Simulation summary

formula & space group & functional & estimated E$_{C}$ − E_5d(Ce³⁺) [eV] \\
\hline
LaGeSbO$_{6}$ & P312 & r2SCAN+U, at the ground state's structure & -0.24 \\
GdSiPN$_{4}$ & I-4 & r2SCAN+U, at the ground state's structure & 0.71 \\